Compound	Functional	Remark	Work of separation (WoS) [J m⁻²]	Wad (capped at 2γ_metal) [J m⁻²]	Young's contact angle [deg]
Ni(111) on CdF2(111) (fluorite structure)	r²SCAN+rVV10	this method failed a lab check: a work of adhesion's change between two substrates	0.940	0.945	128